DFT results

CaLaZnAl (space group F-43m)
functional: r2SCAN meta-GGA
formation energy relative to the convex hull: 40 meV atom⁻¹
cohesive energy: 3.10 eV atom⁻¹
electronic DOS g(E_F): 0.41 per eV per atom
bare Sommerfeld coefficient: 3.84 mJ/(mol K²)
density ρ: 4.27 g cm⁻³

Mg5Pd4In4 (space group I4/m)
functional: r2SCAN meta-GGA
formation energy relative to the convex hull: 56 meV atom⁻¹
cohesive energy: 3.12 eV atom⁻¹
electronic DOS g(E_F): 0.29 per eV per atom
bare Sommerfeld coefficient: 8.8 mJ/(mol K²)
density ρ: 6.66 g cm⁻³

TaFePtPd (space group I-4m2), ε_biax = -2% in the (001) plane
functional: PBEsol+DMFT
γ_el: 38.304 mJ/(mol K²)

Hf3Cu4Ge2 (space group P-62m)
functional: r2SCAN meta-GGA
vibrational contribution to the entropy at 50 K: 27.9 J/(mol K)
vibrational contribution to the entropy at 100 K: 101.7 J/(mol K)
vibrational contribution to the entropy at 200 K: 224.1 J/(mol K)
vibrational contribution to the entropy at 298 K: 306.9 J/(mol K)
vibrational contribution to the entropy at 600 K: 459.0 J/(mol K)
vibrational contribution to the entropy at 1000 K: 572.4 J/(mol K)